triclinic As1 Ga1 Mo7 O48 Si15 (space group P1, no. 1) by r2SCAN+U (remark: the magnetic order is undecided) → total spin moment 2.00 μB per formula unit
tetragonal O6 Pb2 Ru1 Ta1 (space group P4/mmm, no. 123) by DFT-LDA (remark: another spin order may be lower) → total magnetic moment 0.79 μB per formula unit
monoclinic Co1 K1 O4 Si1 (space group Cc, no. 9) by r2SCAN meta-GGA → net moment 0.00 μB/formula unit
tetragonal Co8 Mo1 (space group I4/mmm, no. 139) by r2SCAN meta-GGA → magnetic moment per formula unit 13.17 μB
trigonal O6 Sn1 V2 (space group P-31m, no. 162) by DFT (PBEsol) → total spin moment 1.77 μB per formula unit
monoclinic Ga1 H5 Mg2 O6 Se2 W1 (space group Pm, no. 6) by r2SCAN+rVV10 → total magnetic moment per formula unit 0.00 μ_B
Cs2MoO4 (space group Fd-3m) by r2SCAN meta-GGA → net magnetic moment 0.00 μB/formula unit
rutile CrO₂ (space group P4₂/mnm, no. 136) by TPSS → magnetic moment 2.00 μB/formula unit
trigonal Ag1 Li15 Mg9 Pd11 Sn12 (space group P3m1, no. 156) by DFT (PBEsol) → net magnetic moment 0.00 μB/formula unit
norbergite-type Fe₃BO₆ by r2SCAN+U → net magnetic moment 0.00 μB per formula unit
tetragonal Lu2 Os1 (space group I4/mcm, no. 140) by DFT (PBE) → magnetic moment per formula unit 0.00 μB
Cd2ZrF8·6H2O (space group C2/c) by r2SCAN+rVV10 → total magnetic moment per formula unit 0.00 μ_B
ScIn3Se6 (space group I41/amd) by r2SCAN+rVV10 → total magnetic moment 0.00 μB per formula unit
MgAl₂O₄ spinel (space group Fd-3m, no. 227) by r2SCAN meta-GGA → total magnetization 0.00 μB per formula unit
orthorhombic Co1 Ni1 Si1 (space group Pnma, no. 62) by r2SCAN meta-GGA (remark: the magnetic order is undecided) → total magnetic moment per formula unit 0.00 μ_B
NbGa2 (space group Pnma) by r2SCAN meta-GGA → total spin moment 0.00 μB per formula unit
cubic Co2 Sc1 Sn1 (space group Fm-3m, no. 225) by DFT (PBE) → total magnetic moment per formula unit 1.05 μ_B
orthorhombic Bi1 Cr2 O6 Tl1 (space group Pmm2, no. 25) by TPSS (remark: another spin order may be lower) → net magnetic moment 4.0 μB/formula unit
orthorhombic Ba1 La3 Ni2 O8 (space group Amm2, no. 38) by r2SCAN+U → total magnetic moment 3.00 μB/formula unit
hexagonal Ca1 O6 Si1 Te1 (space group P6₃22, no. 182) by r2SCAN meta-GGA → total spin moment per formula unit 0.00 μB
monoclinic Hf3 N5 Ti3 (space group Cm, no. 8) by r2SCAN meta-GGA → net magnetic moment 0.00 μB per formula unit
rhombohedral As1 Ga1 Ge2 (space group R3m, no. 160) by r2SCAN meta-GGA → net moment 0.00 μB/formula unit
orthorhombic Sc2 Sn1 Te4 (space group Pnma, no. 62) by r2SCAN meta-GGA → total magnetic moment 0.00 μB/formula unit
trigonal Al1 Co1 Fe7 Nb3 (space group P3m1, no. 156) by r2SCAN meta-GGA → total spin moment 16.47 μB/formula unit
Ce3EuO4Cl4 (space group Pmm2) by r2SCAN+U → net moment per formula unit 9.0 μB
monoclinic Fe1 Ge1 K2 O9 Si2 (space group P2₁/m, no. 11) by r2SCAN+U (remark: the magnetic order is undecided) → magnetic moment 4.00 μB per formula unit
orthorhombic B2 Li2 S5 (space group Cmcm, no. 63) by DFT (PBE) → total magnetic moment 0.00 μB per formula unit
ZnVO3 (space group Cmcm) by r2SCAN meta-GGA (remark: the magnetic order is undecided) → magnetic moment per formula unit 1.0 μB
tetragonal Br6 Rb2 Te1 (space group I4/m, no. 87) by r2SCAN meta-GGA → magnetic moment 0.00 μB per formula unit
rhombohedral Fe1 O6 Sc3 (space group R-3, no. 148) by DFT (PBEsol) (remark: not the ground state) → magnetic moment 5.0 μB/formula unit
Sr2AuCrO4 (space group P4/mmm) by r2SCAN meta-GGA (remark: not the ground state) → total magnetic moment 3.98 μB per formula unit
triclinic Mg8 O16 V5 (space group P1, no. 1) by r2SCAN meta-GGA → total magnetic moment 1.00 μB/formula unit